Simulation summary

Boltzmann equation in PET-MAD, on a structure that the potential relaxed and DFT didn't, with Sc's mass set to 175 predicts that rhombohedral LiScPt2Be8 (space group R3m) (temperature: 300, mass of: Sc, mass: 175.0) has a κC/(κP + κC) at room temperature (MLIP-based phonon BTE, mass substitution on one element) of 4.70 %, a Γ_4ph/Γ_total of heat-carrying modes (300 K, MLIP-based BTE, modified mass for one element) of 7.5 %, a phonon MFP at 50% κL accumulation at room temperature from the MLIP-based BTE with the atomic mass of one element modified of 53.9 nm, an a-axis phonon thermal conductivity κph at room temperature (Boltzmann transport, machine-learned force field, one element's mass artificially changed) of 6.77 W/(m·K), a BTE-calculated LTC along the b axis at room temperature using a machine-learned force field with one element assigned a different mass of 6.77 W/(m·K) and a MLIP-based κph parallel to c at room temperature from the Peierls–Boltzmann equation, with one element assigned a different atomic mass of 5.01 W/(m·K).